Calculated properties

GGA-PBEsol predicts that ScTi2AlO6 (space group R3) has a conventional cell volume (hexagonal axes) of 306.6 Å³, a number of atoms in the cell of 30 and a volume per atom of 10.22 Å³.
rVV10 predicts that SnCuO2 (tin copper oxide) (space group Cm) has a conventional cell volume of 246.6 Å³ and a number of atoms in the cell of 16.
PET-OMat-S (machine-learned potential) gives V5Mo2 intermetallic (space group C2/m) a conventional cell volume of 197.2 Å³ and a number of formula units Z of 2.
MACE-MPA-0 (machine-learned potential) gives Ta3NbMn2Ru6 intermetallic (space group I4mm) a conventional cell volume of 368.0 Å³ and a number of atoms in the cell of 24.
r²SCAN predicts that Mn2NiSn intermetallic (space group P4/mmm) has a conventional cell volume (Z = 1) of 60.60 Å³.
r²SCAN gives Y6Co3Pd2AuC3 (space group C2/m) a conventional cell volume (Z = 2) of 532.8 Å³.
MACE-MPA-0 (machine-learned potential) predicts that CsPbBrCl2 perovskite (space group P4/mmm) has a conventional cell volume (5 atoms) of 199.3 Å³.
r2SCAN+rVV10 gives Na2W4O13 (sodium tungsten oxide) (space group Cm) a conventional cell volume of 517.9 Å³ and a number of atoms in the cell of 38.
HSE predicts that Rb2SnBrI3 (space group I4mm) has a conventional cell volume (14 atoms) of 696.7 Å³.
r²SCAN predicts that Ag2CdHfSSe3 (space group Amm2) has a conventional cell volume (Z = 4) of 867.8 Å³ and a volume per atom of 27.12 Å³.
EAM (force field) predicts that CsCl-type AlCo has a conventional cell volume (2 atoms) of 26.15 Å³.
r2SCAN+rVV10 gives TcCl2F2 (space group Immm) a conventional cell volume of 346.2 Å³ and a number of atoms in the cell of 20.
r²SCAN gives MgAg3 intermetallic (space group R-3m) a conventional cell volume (hexagonal axes) of 628.2 Å³, a number of atoms in the cell of 36 and a volume per atom of 17.45 Å³.
LDA predicts that InGaPAs (space group P3m1) has a conventional cell volume (4 atoms) of 94.17 Å³.
r²SCAN gives HfV8W3 intermetallic (space group P3m1) a conventional cell volume (Z = 1) of 174.8 Å³.
GGA-PBEsol predicts that Mg3NSb (space group Pm-3m) has a conventional cell volume of 81.71 Å³ and a number of formula units Z of 1.